DFT results

Compound & Symmetry & Method & Result \\
\hline
CdGe7P2 & I-4m2, No. 119 & r2SCANh & volume of the conventional unit cell (20 atoms) 452.6 Å³ \\
GeSc3SbS7 & P3m1, No. 156 & rVV10 & unit cell volume 267.7 Å³; number of atoms in the cell 12 \\